Calculated properties

r²SCAN+rVV10 run on K3LiBr4 [R-3c] finished: magnetization M = 0.00 μB/atom
r2SCAN meta-GGA run on tetragonal NaBa₄Be₂Zr₂B₆O₁₈ICl₂ [No. 102] finished: magnetization M = 0.00 μB/atom
r2SCAN meta-GGA run on tetragonal ZrNb₁₃N [No. 129] finished: magnetization M = 0.00 μB/atom
r2SCAN meta-GGA run on Mn3Bi2Sb [P63/mmc] finished: magnetization M = 1.94 μB/atom